compound	symmetry	theory	elastic stiffness constant C$_{11}$ [GPa]	elastic stiffness constant C$_{12}$ [GPa]	elastic stiffness constant C$_{13}$ [GPa]	elastic stiffness constant C$_{22}$ [GPa]	elastic stiffness constant C$_{23}$ [GPa]	elastic stiffness constant C$_{33}$ [GPa]
GdZn$_2$	Imma, #74	r2SCAN	136	40.2	54.3	93.9	50.0	80.0